K2RuONI5 (space group Pnma); r²SCAN+rVV10; maximum n⁷p²/(ρv) for Brillouin scattering: 1715.5 10⁻⁹ m² s/kg; pressure coefficient of the mean refractive index: 88.67 10⁻³ per GPa; highest photoelastic stress coefficient: 78.3 per TPa; maximum acousto-optic figure of merit M2 for longitudinal waves: 403.03 10⁻¹⁵ s³/kg
cotunnite (PbCl2) (space group Pnma); r²SCAN+rVV10; lowest zone-centre optical mode frequency: 26 cm-1; wavenumber of the highest vibrational mode at the Brillouin zone center with TO–LO splitting: 226 cm-1
Pb2ZrRuO6 (space group R3m); DFT-PBE (remark: doubtful); spin polarization ratio near the Fermi energy: -67.30 %
ordered In0.5Sc0.5N (space group R3m); DFT-PBEsol; theoretical density: 5.256 g/cm3; mean nearest-neighbour (NN) spacing: 2.105 angstrom; unit-cell parameter a: 3.489 angstrom; lattice constant c: 16.88 angstrom; average of the 4 shortest interatomic distances from the Sc site: 2.099 angstrom
wurtzite AlN, -0.8% isotropic strain within the (10-10) plane; DFT-PBEsol; minimum optical phonon frequency ω_min at the Γ point (imaginary modes negative): 234.6 cm-1; ⟨ε∞⟩: 4.553 [experiment: unstrained AlN (P63mc): electronic permittivity = 4.6]
ordered TiSi0.5Ge0.5 (space group P-6m2), +1% isotropic strain within the (11-20) plane; DFT (LDA); volume: 17 Å³ per atom
Na3VCl6 (space group P2_1/c); DFT-PBE; volume: 24 Å³ per atom
NaNiH2 (space group P4/mmm); DFT-r2SCAN; theoretical density: 3.65 g/cm3; E_hull (compound itself excluded from the hull): 131 meV/atom; cohesion energy: 2.69 eV per atom; Fermi-level density of states: 0.19 per eV per atom